tetragonal Ba2Mg3In4Al (P-4m2, #115)
functional: r2SCAN
Ba 5d PDOS at EF (states/eV/Ba atom): 0.53
In 5s PDOS at EF (states/eV/In atom): 0.035
In 5p PDOS at EF (states/eV/In atom): 0.55
Al 3p PDOS at EF (states/eV/Al atom): 0.16

CTe2 (P42/mnm)
functional: PET-OMat-S+D3(BJ) (machine-learned potential)
E_form: 1.21 eV per atom

monoclinic Ba4SrIr3O12 (C2/m, #12)
functional: r2SCAN
Ba 5d PDOS at EF (states/eV/Ba atom): 0.069
Sr 4d PDOS at EF (states/eV/Sr atom): 0.055
Ir 5d PDOS at EF (states/eV/Ir atom): 1.10
O 2p PDOS at EF (states/eV/O atom): 0.24

orthorhombic Na2PbI4 (Cmmm, #65), Tl substituting for Pb (Tl_Pb), at the chemical potential limit most favorable to the defect
functional: r2SCAN+rVV10 with HSE06 band edges
E_f(q = +1, EF = E_VBM): 0.87 eV
E_f(q = 0, EF = E_VBM): 1.19 eV
E_f(q = -1, EF = E_VBM): 2.46 eV

monoclinic Ca2MgTeO6 (C2/m, #12)
functional: PBEsol
E_form: -2.43 eV per atom

orthorhombic Sr6Br7Cl5 (Amm2, #38)
functional: HSE06
theoretical lowest direct bandgap: 5.91 eV
theoretical electronic band gap Eg with SOC included: 5.86 eV

N_Ge or N_Si at the Si0.75Ge0.25/Si(001) interface, 1.69×10¹⁴ cm⁻²
functional: HSE06
remark: another sort of site lies lower; the alloy is an ordered stand-in; a nearly equal site gives another shift
energy of segregation from the silicon interior to the interface: -0.14 eV
energy of segregation to the interface from within Si0.75Ge0.25: -0.02 eV
partition energy ΔE_part (Si0.75Ge0.25 − Si): -0.12 eV
band offset shift (Si0.75Ge0.25 − Si): 0.05 eV

orthorhombic Cu7Cd4As (Pnnm, #58)
functional: r2SCAN
CIE 1976 lightness: 85
a* coordinate in CIELAB color space: 0.00
CIELAB b* (+ yellow, − blue): 2
C*: 2

tetragonal Ba2PbInTi2Nb2O12(1 1 2) (P-4m2, #115)
functional: r2SCAN
surface energy per unit area: 0.88 J/m^2

tetragonal Ru2AlSn (P4/mmm, #123)
functional: r2SCAN
E_form: -0.40 eV per atom

La3Ir2O (C2/c)
functional: r2SCAN
per-atom electron population of the occupied O(2p) states: 4.7
centre of gravity of the occupied O 2p states with respect to the Fermi energy: -4.70 eV

MoSSe/hafnium diselenide van der Waals heterostructure
functional: HSE06 with r2SCAN's spin-orbit shift
theoretical band gap of the bottom layer: 1.132 eV
theoretical band gap of the top layer: 1.938 eV

monoclinic Ni5V2O8(OH)4 (C2/m, #12)
functional: r2SCAN+U
local magnetic moment on V: 0.05 Bohr magnetons

tetragonal Sc2HfTaO (P4/mmm, #123)
functional: r2SCAN
E_form: -1.14 eV per atom

Sr2GdMoO6 (P21/c)
functional: r2SCAN+U
phonon contribution to the Helmholtz free energy (T = 50 K): 54 meV atom⁻¹
phonon contribution to the Helmholtz free energy (T = 100 K): 51 meV atom⁻¹
phonon contribution to the Helmholtz free energy (T = 200 K): 39 meV atom⁻¹
phonon contribution to the Helmholtz free energy (T = 298 K): 18 meV atom⁻¹
phonon contribution to the Helmholtz free energy (T = 600 K): -85 meV atom⁻¹
phonon contribution to the Helmholtz free energy (T = 1000 K): -278 meV atom⁻¹

orthorhombic LaCmZr2O7 (Imma, #74)
functional: r2SCAN
energy above the hull (EAH): 0.0 meV atom⁻¹
E_coh: 7.27 eV per atom
mass density: 7.29 g cm⁻³
M_tot: 0.00 μB per formula unit
formation energy with SOC: -3.723 eV per atom

YZrCo6B4 (P6/mmm)
functional: r2SCAN
remark: the magnetic order is undecided
largest atomic magnetic moment: 0.63 Bohr magnetons
spontaneous magnetization: 0.06 T
absolute DOS spin polarization at EF: 3 %
energy of the lowest non-ferromagnetic order relative to the ferromagnetic state: -5 meV per magnetic atom

orthorhombic Ru2Si(100)/hexagonal Nb4AlC3(0001) interface
functional: r2SCAN+rVV10
W_sep: 5.31 J/m^2
shortest nearest-neighbor distance across the interface: 2.40 Å
contact potential difference V_CPD: -0.01 eV

tetragonal RbCaSb (P4/nmm, #129)
functional: r2SCAN
theoretical lowest direct bandgap: 2.20 eV

monoclinic Ba2SnS5 (P21/c, #14)
functional: r2SCAN+rVV10
theoretical band gap Eg: 2.28 eV
experiment: Ba2SnS5 (orthorhombic): band gap 2.38 eV

orthorhombic BaCdS2 (Pnma, #62)
functional: r2SCAN+rVV10 shifted to the HSE06 gap
theoretical excess of the optical onset over the energy gap: 0.25 eV
direct optical absorption onset E_onset at 10 μm⁻¹: 3.60 eV
direct absorption coefficient at 589 nm: 0.00 per μm
theoretical maximum power conversion efficiency of a 0.5 μm thick solar cell from direct absorption: 6.3 %

hexagonal NaNd3GeS7 (P63, #173), for T = 300 K
functional: r2SCAN
lattice contribution to the thermal conductivity along a within one grain of size 100 nm: 1.2 W/m-K
b-axis κph within one 100 nm crystallite: 1.2 W/m-K
lattice contribution to the thermal conductivity along c within one grain of size 100 nm: 1.9 W/m-K

Mg4Nb2O9 (P-3c1)
functional: r2SCAN
temperature derivative of the energy gap at room temperature: -0.74 meV/K
zero-point renormalisation (ZPR) of Eg: -672 meV
total bandgap shift (zero-point + thermal) at room temperature: -770 meV
temperature-induced bandgap shift from 0 K to 300 K: -98 meV
average ion-clamped dielectric constant: 3.80

triclinic CsPb2ScBr8 (P-1, #2)
functional: r2SCAN+rVV10
average Cs Bader charge: 0.87 e
average Pb Bader charge: 1.20 e
average Sc Bader charge: 1.92 e
average Br Bader charge: -0.65 e